Calculated properties

Crystal; Space group; Method; Result
Sr2GeO4 (strontium orthogermanate); No. 70; hybrid DFT (HSE06); formation energy per atom -2.57 eV atom⁻¹
YAuSe2; No. 46; DFT (r2SCAN); "elastic tensor component C44 11.2 GPa; elastic tensor component C55 20.5 GPa; elastic tensor component C66 48.8 GPa"
Ba3W2O9; No. 167; HSE06+BSE; "binding energy E_b of the lowest-energy direct exciton 1.273 eV; lowest bright exciton energy 4.099 eV; refractive index at λ = 589 nm from the Bethe–Salpeter equation 2.110"
Y2SnSe; R-3m; DFT (LDA); "density of states within about 0.2 eV of the Fermi energy 0.397 states/eV per atom; average Fermi velocity 4.093 10⁵ m/s"